Simulation summary

Task: estimate the r2SCAN+rVV10 result for TaNi2Te2 (No. 62).
Answer: states at Fermi level with spin-orbit coupling 0.46 per eV per atom

Q: What does r²SCAN give for ZnBe3O4 (I-42m)?
A: The bulk modulus is 202 GPa.